First-principles data

Within r2SCAN, LaY7O12 (C2/c) is found to have a specific heat at 300 K of 0.432 J/(g K).